[r²SCAN+rVV10 shifted to the HSE06 gap] C14H28N12O10 (No. 2): refractive index at 589 nm for light polarized at 37° to b = 1.48, refractive index n for 589 nm light polarised at 37° to the c axis = 1.81, refractive index at 589 nm in a direction 53° from the a axis = 1.84
[r²SCAN+rVV10 shifted to the HSE06 gap] bismuth tellurium bromide (No. 156): n(E ⊥ c) at 589 nm = 4.00, index of refraction along c at a wavelength of 589 nm = 3.45
[r²SCAN+rVV10 shifted to the HSE06 gap] PtS2Cl2 (No. 12): refractive index at 589 nm in a direction 19° from the a axis = 2.93, refractive index nb at 589 nm = 4.57, refractive index n for 589 nm light polarised at 10° to the c axis = 5.49
[r²SCAN+rVV10 shifted to the HSE06 gap] C2H8I3NSn (No. 33): n (E ∥ a, λ = 589 nm) = 2.29, refractive index nb at 589 nm = 2.22, index of refraction along c at a wavelength of 589 nm = 2.35
[r²SCAN shifted to the HSE06 gap] RbMgAlS3 (Cmcm): n (E ∥ a, λ = 589 nm) = 2.04, refractive index nb at 589 nm = 2.01, index of refraction along c at a wavelength of 589 nm = 2.07
[r²SCAN+rVV10 shifted to the HSE06 gap] C16H14FeN6S4 (P-1): refractive index at 589 nm for light polarized at 40° to b = 1.78, refractive index n for 589 nm light polarised at 22° to the c axis = 1.80, refractive index at 589 nm in a direction 25° from the a axis = 2.06
[r²SCAN+rVV10 shifted to the HSE06 gap] C12H19CuN5O2S (No. 2): refractive index at 589 nm in a direction 20° from the a axis = 1.66, refractive index at 589 nm for light polarized at 23° to b = 1.90, refractive index n for 589 nm light polarised at 31° to the c axis = 1.97
[r²SCAN shifted to the HSE06 gap + SOC] Sr3BiRhO6 (No. 167): n(E ⊥ c) at 589 nm = 2.34, index of refraction along c at a wavelength of 589 nm = 2.67
[r²SCAN shifted to the HSE06 gap] Sr3Sn2O7 (No. 63): n (E ∥ a, λ = 589 nm) = 1.92, refractive index nb at 589 nm = 1.92, index of refraction along c at a wavelength of 589 nm = 1.90
[r²SCAN shifted to the HSE06 gap] CeYO2S (No. 156): n(E ⊥ c) at 589 nm = 2.24, index of refraction along c at a wavelength of 589 nm = 2.18
[r²SCAN+rVV10 shifted to the HSE06 gap] C14H11ClN2O (No. 2): refractive index at 589 nm for light polarized at 31° to b = 1.72, refractive index at 589 nm in a direction 28° from the a axis = 1.90, refractive index n for 589 nm light polarised at 50° to the c axis = 2.00
[r²SCAN shifted to the HSE06 gap] scheelite-type holmium vanadate: n(E ⊥ c) at 589 nm = 2.28, index of refraction along c at a wavelength of 589 nm = 2.15
[r²SCAN+U shifted to the HSE06 gap] CsLiCeBr5 (No. 15): refractive index n for 589 nm light polarised at 9° to the c axis = 1.61, refractive index at 589 nm for light polarized almost perpendicular to the bc plane = 1.62, refractive index nb at 589 nm = 1.63
[r²SCAN+rVV10 shifted to the HSE06 gap] SrAg2SnSe3S (No. 1): refractive index at 589 nm in a direction 50° from the a axis = 2.76, refractive index at 589 nm for light polarized almost perpendicular to the bc plane = 3.13, refractive index n for 589 nm light polarised at 37° to the c axis = 3.18
[r²SCAN+rVV10 shifted to the HSE06 gap] La2SbN (No. 62): n (E ∥ a, λ = 589 nm) = 3.89, refractive index nb at 589 nm = 3.89, index of refraction along c at a wavelength of 589 nm = 4.28
[r²SCAN shifted to the HSE06 gap] La2YbS4 (No. 122): n(E ⊥ c) at 589 nm = 3.31, index of refraction along c at a wavelength of 589 nm = 3.65